Task: estimate the r2SCAN meta-GGA result for LaMg4Ru in Pmma.
Answer: Fermi-level density of states 0.60 per eV per atom

Task: estimate the r2SCAN meta-GGA result for Ca5Ga5Sn in P-6m2.
Answer: Fermi-level density of states 0.35 per eV per atom

Task: estimate the r2SCAN+rVV10 result for HfTaSe4 in C2/m.
Answer: Fermi-level density of states 0.34 per eV per atom

Task: estimate the r2SCAN meta-GGA result for LaOs4B4 (lanthanum osmium boride) in P42/n.
Answer: Fermi-level density of states 0.68 per eV per atom

Task: estimate the r2SCAN meta-GGA result for CaBi3Ru4O14 in C2.
Answer: Fermi-level density of states 0.21 per eV per atom

Q: What does r2SCAN+rVV10 give for CuNb2Te4 (copper niobium telluride) in P3m1?
A: The Fermi-level density of states is 0.48 per eV per atom.

Task: estimate the r2SCAN meta-GGA result for LaPt2GaAl intermetallic in P4/nmm.
Answer: Fermi-level density of states 0.62 per eV per atom

Task: estimate the r2SCAN meta-GGA result for La4Rh3Ga16 intermetallic in P4/mmm.
Answer: Fermi-level density of states 0.18 per eV per atom

Task: estimate the r2SCAN meta-GGA result for YMgZn17 intermetallic in R3m.
Answer: Fermi-level density of states 0.22 per eV per atom

Task: estimate the r2SCAN meta-GGA result for Ti4NbIr5 in P4/mmm.
Answer: Fermi-level density of states 0.70 per eV per atom

Q: What does r2SCAN meta-GGA give for Mn2FeSnN (manganese iron tin nitride) in P4/mmm?
A: The Fermi-level density of states is 0.35 per eV per atom.

Task: estimate the r2SCAN meta-GGA result for MgNi15Ge4 in P4/mmm.
Answer: Fermi-level density of states 0.55 per eV per atom